| crystal | space group | functional | remark | lowest plasmon energy (best-conducting or mean polarization) [eV] |
|---|---|---|---|---|
| Hf<sub>8</sub>C<sub>4</sub>N<sub>3</sub> | C2/m, monoclinic | r2SCAN, for the best-conducting or the mean polarisation | above a zero of ε1 at 1.69 eV that is too damped to count | 21.24 |
| Th<sub>2</sub>SI<sub>2</sub> | R-3m, rhombohedral | r2SCAN, for the best-conducting or the mean polarisation | above a zero of ε1 at 2.14 eV that is too damped to count | 15.96 |
| In<sub>2</sub>Au<sub>3</sub>Tb | P6<sub>3</sub>/mmc, hexagonal | r2SCAN, for the best-conducting or the mean polarisation | above a zero of ε1 at 0.80 eV that is too damped to count | 11.67 |